DFT results

Q: What does r²SCAN+DMFT at 600 K with a fixed double counting give for Nd5Co21B4 in P6/mmm?
A: The relative change in resistivity for a tenfold reduction in the assumed scattering rate is 25 % and the κ_e(600 K) from paramagnetic DMFT is 15.7 W/m·K.

Q: What does r²SCAN+DMFT at 600 K with a fixed double counting give for cubic GaNiCoFe in #216 (double counting: fixed, bands: r2scan, kelvin: 600)?
A: The relative change in resistivity for a tenfold reduction in the assumed scattering rate is 5 %, the thermoelectric power factor S²σ of the paramagnetic phase at 600 K from DMFT is 4.0 μW/(cm K²) and the κ_e(600 K) from paramagnetic DMFT is 9.8 W/m·K.